First-principles data

r2SCAN with HSE06 band edges run on kesterite Ag2ZnGeS4 [I-4, #82], vacancy on the Ge sublattice (V_Ge) (remark: further charges may be stable) finished: E(2+/+) - E_VBM = 0.71 eV, E_CBM - E(2+/+) = 1.44 eV, E(+/0) - E_VBM = 0.83 eV, E_CBM - E(+/0) = 1.33 eV, E(0/−) - E_VBM = 1.45 eV, E_CBM - E(0/−) = 0.70 eV
r2SCAN + spin-orbit coupling run on VCr2Ir5 [Immm, #71] finished: local orbital moment on V for spin quantisation along the a axis = -0.018 Bohr magnetons
r2SCAN run on Sc0.25Zr0.75Au3 [Pmmn], random alloy finished: mixing energy = -0.7 meV per atom, Ω (regular solution model) = -0.015 eV per shared site, calculated density = 15.31 g/cm3, volume in excess of the Vegard's law prediction = 0.0 %
r2SCAN run on Fe6AlB2 [Immm, #71] finished: formation energy = -0.1 eV/atom
PBEsol run on Ti2GaSb3 [P-4m2], on the lattice of Zr2GaSb3 finished: lowest Γ-point phonon frequency excluding acoustic modes (imaginary reported as negative) = 60.48 1/cm
r2SCAN+rVV10 run on Ta2PdS6 [C2/m, #12] finished: shear modulus μ = 27.6 GPa, elastic modulus (E) = 69.7 GPa, transverse contraction ratio = 0.26, calculated density = 6.25 g/cm3, hydrostatic bulk modulus = 34.3 GPa, Ranganathan–Ostoja-Starzewski anisotropy index = 4.9
r2SCAN run on Y2CoPt [Pmc21, #26] finished: V_zz at the Co nucleus = 1.88 ×10²¹ V/m², Co NQCC (absolute value) = 19.1 MHz, Co NQR frequency ν_NQR (highest line) = 4.08 MHz
r2SCAN + spin-orbit coupling run on Pd3VSe4 [P-43m] finished: local orbital moment on Pd for spin quantisation along the a axis = 0.008 Bohr magnetons
r2SCAN+rVV10 run on film of NaCl(100) on Sr2Nb2O7(010) finished: interface separation energy = 0.620 J/m2, shortest nearest-neighbor distance across the interface = 2.35 Å, dipole-induced potential shift at the interface = 0.151 eV
r2SCAN run on Ni4AlGe [Pmc21] finished: Ge NQCC (absolute value) = 31.5 MHz, Ge NQR frequency ν_NQR (highest line) = 5.24 MHz
r2SCAN with HSE06 band edges run on Ra2In2O5 [Ima2, #46], Mg on the In site (Mg_In), site multiplicity 4, Wyckoff letter b, coordinates 0.25, 0.56, 0.02 (remark: further charges may be stable) finished: E(0/−) - E_VBM = 0.74 eV, E_CBM - E(0/−) = 1.15 eV
HSE06 run on Na2CeF6 [P321, #150] finished: computed min. direct gap = 4.49 eV, computed energy gap including spin-orbit interaction = 4.33 eV, computed minimum direct band gap with spin-orbit coupling = 4.34 eV
r2SCAN+rVV10 run on amorphous Hf65Si22Y13 oxide (remark: a learned potential made the glass) finished: mass density (ρ) = 7.344 g/cm3, elastic modulus (E) = 128.414 GPa, average cation CN = 5.813, average nearest-neighbor bond length = 2.063 Å, formation energy E_f = -3.562 eV/atom
HSE06 + spin-orbit coupling run on 2H-WS2 finished: intrinsic electrical conductivity divided by the relaxation time at 900 K = 0.00063 ×10¹⁸ per Ω m s
r2SCAN run on Lu5Ge3C [P63/mcm, #193] finished: V_zz at the Ge nucleus = 9.45 ×10²¹ V/m², EFG asymmetry (Ge) = 0.21, Ge NQCC (absolute value) = 44.8 MHz, Ge NQR frequency ν_NQR (highest line) = 7.44 MHz, V_zz at the C nucleus = -1.02 ×10²¹ V/m², EFG asymmetry (C) = 0.00
r2SCAN+U run on Cu2FeTi3(PO4)6 [P1] finished: DOS at the Fermi level = 0.27 per eV per atom
HSE06 + spin-orbit coupling run on Mg2ZnN2 [C2/m, #12], conduction electrons finished: maximum S²σ/τ at 300 K = 2.0 ×10¹⁰ W/(m K² s), maximum S²σ/τ at 600 K = 5.5 ×10¹⁰ W/(m K² s), maximum S²σ/τ at 900 K = 9.9 ×10¹⁰ W/(m K² s)
HSE06 + spin-orbit coupling run on W3MoSe8 [P-6m2, #187] finished: intrinsic a-axis conductivity per unit relaxation time (σ_a/τ) at T = 600 K = 3.3e-05 ×10¹⁸ per Ω m s, intrinsic a-axis conductivity per unit relaxation time (σ_a/τ) at T = 900 K = 0.0045 ×10¹⁸ per Ω m s
r2SCAN run on Ba2CaLa [P4mm, #99] finished: single-crystal elastic constant C11 = 21.8 GPa, single-crystal elastic constant C12 = 4.5 GPa, single-crystal elastic constant C13 = 8.6 GPa, single-crystal elastic constant C33 = 16.9 GPa, single-crystal elastic constant C44 = 9.7 GPa, single-crystal elastic constant C66 = 12.1 GPa
r2SCAN run on MgPdSn2 [Cmcm, #63] finished: 400–700 nm absorption cross section per volume of a sphere in water in the small-particle limit = 13 μm²/μm³, 700–1350 nm absorption cross section per volume of a sphere in water in the small-particle limit = 4.1 μm²/μm³
r2SCAN+rVV10 run on RbTlHgBr4 [P21/m] finished: computed minimum direct band gap with spin-orbit coupling = 2.80 eV
HSE06 run on MgSiO3 ilmenite, Li on the Mg site (Li_Mg) (remark: further charges may be stable) finished: E(+/0) - E_VBM = 0.68 eV, E_CBM - E(+/0) = 7.45 eV, E(0/−) - E_VBM = 0.83 eV, E_CBM - E(0/−) = 7.31 eV
r2SCAN+U run on Cu6CrO8 [Pm-3, #200] finished: single-crystal elastic constant C11 = 339 GPa, single-crystal elastic constant C12 = 85.4 GPa, single-crystal elastic constant C44 = 17.0 GPa
isotropic Eliashberg theory in r2SCAN run on NiZnAl4 [I41/amd, #141] finished: superconducting critical temperature T_c (isotropic Migdal–Eliashberg, r2SCAN, with any spin–orbit coupling correction) = 0.0 K